First-principles data

GdAlF₆ [Fm3̄m] by DFT-HSE06 -> calculated band gap 9.4 eV
BaCoF5 [C2/m] by DFT-HSE06 -> calculated band gap 4.1 eV
C₁₄H₁₂N₂O₄ [P1̄] by DFT-HSE06 -> calculated band gap 3.6 eV
BaPd₃S [Pm3̄m] by DFT-r2SCAN -> calculated band gap 0.0 eV
KNaRuOsO₆ [P6₃mc] by r²SCAN+rVV10 -> calculated band gap 0.2 eV
La₄Bi₃Te [P2/c], +1% equibiaxial strain in (100), other strain components zero by HISS -> calculated band gap 0.0 eV
Tl₂ZrI₂Cl₄ [C2/m] by DFT-HSE06 -> calculated band gap 3.2 eV
Ni₆GeTe₂ [I4mm], (100) facet, 5.5-Å-thick slab by DFT-HSE06 -> calculated band gap 0.0 eV
Na6SrCaFe4(PO4)6 [R-3] by r²SCAN+U -> calculated band gap 3.1 eV
Nb2ZrTiS4Se4 [C2/m] by HSE06+D3(BJ) -> calculated band gap 0.0 eV
zinc-blende BeSe [F-43m], on the r2SCAN structure by G0W0@r²SCAN, plus r²SCAN's shift by spin-orbit coupling -> calculated band gap 4.1 eV; vs expt.: band gap 4.0 eV
CsVF₆ [R3̄m] by DFT-r2SCAN -> calculated band gap 3.6 eV